* MnCoB (Fmmm): PBEsol volume of the unit cell 204.9 Å³, number of formula units Z 8
* Zr4NbTe4 (No. 87): r²SCAN+rVV10 volume of the conventional unit cell 440.8 Å³, number of formula units Z 2